Calculated properties

When T2-Al2C2Mg is calculated with PET-MAD-S 1.6 (machine-learned potential), the volume of the conventional unit cell is 57.25 Å³ and the number of formula units Z is 1.